Simulation summary

Q: What does HSE06 give for Ag2CuGeS4 (Pmn2_1, orthorhombic)?
A: The calculated band gap Eg is 0.00 eV.

Q: What does AM05 give for monoclinic Ba2O4Ti?
A: The calculated band gap Eg is 4.33 eV.

Task: estimate the LDA result for Mo5Ti3 (P4/mmm, tetragonal).
Answer: calculated band gap Eg 0.00 eV

Q: What does HSE06 give for Cl4F2K2Mn (C2/m, monoclinic)?
A: The calculated band gap Eg is 2.26 eV.

Q: What does HSE06 give for Ir7Zn (Fm-3m, cubic)?
A: The calculated band gap Eg is 0.00 eV.

Q: What does HSE06 give for MgTi5S10 (P-1)?
A: The calculated band gap Eg is 0.00 eV.

Q: What does AM05 give for RuSiTi (Pnma, orthorhombic) (+2% strain applied along the [010] axis)?
A: The calculated band gap Eg is 0.00 eV.

Task: estimate the r2SCAN+D4 result for 1T-FeI2.
Answer: calculated band gap Eg 0.78 eV

Q: What does HSE06 give for Cu3S3TaTe (R3m, rhombohedral) (+2% strain applied along the [1-100] axis)?
A: The calculated band gap Eg is 2.50 eV.

Q: What does HSE06 give for CuRuScZr (P4mm, tetragonal)?
A: The calculated band gap Eg is 0.00 eV.

Q: What does HSE06 give for MgN2Nb (I4_1/amd, tetragonal)?
A: The calculated band gap Eg is 0.00 eV.

Q: What does HSE06 give for C12H9Cl4N2O2 (P-1, triclinic)?
A: The calculated band gap Eg is 1.24 eV.